Simulation summary

Calculations on monoclinic BaSrCoO4 (space group P21/m, monoclinic) with r2SCAN+U yield a density-of-states mass of conduction electrons of 23 mₑ, a N_C (300 K) of 2.8e+21 per cm³, a gap to the next-higher conduction band in the same spin channel of 0.00 eV, an effective hole mass of 31 mₑ, a hole DOS effective mass of 20 mₑ and an effective valence band density of states (300 K) of 2.2e+21 per cm³.
With r2SCAN+rVV10, we obtain for rhombohedral RbHoS2 (space group R-3m, rhombohedral) a root-mean-square displacement of rubidium along the c axis at 298 K of 0.106 angstrom, an rms thermal displacement of Rb atoms normal to the c axis at 298 K of 0.126 angstrom, a root-mean-square displacement of holmium along the c axis at 298 K of 0.091 angstrom, an rms thermal displacement of Ho atoms normal to the c axis at 298 K of 0.081 angstrom, a root-mean-square displacement of sulfur along the c axis at 298 K of 0.091 angstrom and an rms thermal displacement of S atoms normal to the c axis at 298 K of 0.090 angstrom.
With Boltzmann equation in r2SCAN+rVV10, with Ba's mass set to 87.6, we obtain for BaBe8As2P4 (space group Immm) (temperature: 300, mass of: Ba, mass: 87.6) a mean phonon Γ/ω at room temperature (r2SCAN BTE, atomic mass of one species altered) of 1.25 %, a relative coherence contribution to the lattice thermal conductivity at room temperature (BTE, r2SCAN, one element's mass changed) of 2.89 %, a Γ_4ph/Γ_total of heat-carrying phonons at room temperature (r2SCAN, BTE, mass of one element changed) of 8.2 % and a Λ_50 at room temperature (phonon BTE, r2SCAN, mass of one element changed) of 17.2 nm.
Calculations on a boron vacancy (VB) in monoclinic NaPbB5O9 (space group P21/c, monoclinic) (4e site (0.41, 0.56, 0.13)) with r2SCAN with HSE06 band edges yield an E(-1/-3) - E_VBM of 3.05 eV and an E_CBM - E(-1/-3) of 2.89 eV.
Calculations on La2Hf2O5S2 (space group I4/mmm) with DFT-r2SCAN yield a rigidity modulus of 57 GPa and a Young modulus of 150 GPa.
With DFT-PBEsol, we obtain for orthorhombic MgAs2 (space group Pna21, orthorhombic) a bulk modulus K of 45 GPa.
Calculations on monoclinic Ni3ZnB2 (space group C2/m, monoclinic) with DFT-r2SCAN yield a bulk modulus K of 216 GPa.
With r2SCAN with HSE06 band edges, we obtain for a bismuth interstitial (Bi_i) in cubic Bi12GeO20 (space group I23, cubic) (remark: further charges may be stable) a zero-phonon line energy E_ZPL for capture of a hole by the defect with charge +2 of 2.82 eV, a lattice reorganization energy λ (h⁺ capture, initial q = +2) of 0.53 eV, a mean phonon energy E_ph for capture of a hole by the +2 charge state of 51 meV, a Huang–Rhys factor S (lower bound, hole capture, q = +2) of 10.3, a classical activation energy for non-radiative capture of a hole by the defect with charge +2 of 2.50 eV and an emission peak energy for radiative hole capture in charge state +2 of 2.30 eV.
With r2SCAN+rVV10, we obtain for NiAuNO5 (space group P1) (remark: the magnetic order is undecided) a maximum atomic magnetic moment μ_max of 1.68 μ_B, a μ_0M of 0.12 T, an absolute spin polarisation at the Fermi level of 76 % and a magnetic energy difference ΔE = E_other − E_FM (lowest-energy other order) of 0.0 meV per magnetic atom.
With DFT-r2SCAN, we obtain for tetragonal Hf2Nb2Zn (space group I4/mmm, tetragonal) a superconducting gap parameter Δ of 1.1 meV, a superconducting gap spread of 41 %, a London magnetic penetration depth of 52 nm, a ξ of 43 nm, an electronic heat capacity coefficient renormalised by electron-phonon coupling of 24 mJ/(K² mol of formula units) and a total density of states at E_F (spin up + spin down) of 1.09 per eV per atom.
With DFT-r2SCAN, we obtain for monoclinic LiGeTaO5 (space group C2/c, monoclinic) (remark: has imaginary modes; without LO-TO splitting) a top zone-centre optical mode of 966 cm⁻¹.
Calculations on electrons in the conduction band of trigonal Ba3SrNb2O9 (space group P-3m1, trigonal) with r2SCAN + SOC yield a maximum S²σ/τ at room temperature of 33 ×10¹⁰ W/(m K² s), a maximum S²σ/τ at 600 K of 61 ×10¹⁰ W/(m K² s) and a maximum S²σ/τ at 900 K of 79 ×10¹⁰ W/(m K² s).